Computed values

alpha-OsP4 / DFT-r2SCAN (remark: without LO-TO splitting) / highest zone-center phonon: 532 cm⁻¹
Ta3Tl (P4/mmm), 4.5 GPa / HISS (remark: without LO-TO splitting) / highest zone-center phonon: 198 cm⁻¹
KNa2POS3 (Cm), under biaxial strain of +4.5% in the (001) plane / DFT-PBEsol (remark: without LO-TO splitting) / highest zone-center phonon: 998 cm⁻¹
ordered GaP0.2As0.6Sb0.2 (Imm2) / PET-OMAD-S (machine-learned potential) (remark: without LO-TO splitting) / highest zone-center phonon: 332 cm⁻¹
InGaSc4N6 (Cm) / PET-OMat-S (machine-learned potential) (remark: without LO-TO splitting) / highest zone-center phonon: 658 cm⁻¹
TaIr3 (I4/mmm) / MACE-MPA-0 (machine-learned potential) (remark: without LO-TO splitting) / highest zone-center phonon: 172 cm⁻¹
NaBeAs (P63/mmc), -2% biaxial strain in the (10-10) plane / DFT-PBEsol (remark: without LO-TO splitting) / highest zone-center phonon: 610 cm⁻¹
Mg2CoSn (P6_3/mmc), +1% uniaxial strain parallel to [11-20] / SevenNet-0 (machine-learned potential) (remark: without LO-TO splitting) / highest zone-center phonon: 288 cm⁻¹
K2NaLuF6 (I4/m), on the lattice of Rb2NaLuF6 / DFT-r2SCAN (remark: without LO-TO splitting) / highest zone-center phonon: 490 cm⁻¹
ordered GeS1.5Se0.5 (Pm) / rVV10 (remark: without LO-TO splitting) / highest zone-center phonon: 340 cm⁻¹
Au4Mg3In5 (P-43m) / DFT-HSE06 (remark: without LO-TO splitting) / highest zone-center phonon: 211 cm⁻¹
HfCrPt4 (Pmmm), in the HfMoPt4 lattice / PET-OMat-S (machine-learned potential) (remark: without LO-TO splitting) / highest zone-center phonon: 193 cm⁻¹